triclinic Na4NiTeO6 in P-1 by HSE06 → high-frequency dielectric constant ε∞ 3.02, optical refractive index 1.74, birefringence Δn 0.131, reflectivity below the band gap 0.073, αel 13.2 Å³ per formula unit
orthorhombic ZrS3 in Cmcm by HSE06 → high-frequency dielectric constant ε∞ 6.39, optical refractive index 2.53, birefringence Δn 0.536, reflectivity below the band gap 0.187, αel 13.1 Å³ per formula unit
rhombohedral Ca6N2Te3 in R-3c by r2SCAN and r2SCAN+rVV10 → high-frequency dielectric constant ε∞ 6.00, phonon contribution to the static permittivity 7.82, optical refractive index 2.45, birefringence Δn 0.047, reflectivity below the band gap 0.177, αel 40.3 Å³ per formula unit
Lu3BiO3 in C2/m by r²SCAN → high-frequency dielectric constant ε∞ 9.55, phonon contribution to the static permittivity 18.1, optical refractive index 3.09, birefringence Δn 1.155, reflectivity below the band gap 0.261, αel 21.8 Å³ per formula unit